Computed values

[r²SCAN] CuZrTe2 (P3m1): cell volume = 102.9 Å³, number of atoms in the cell = 4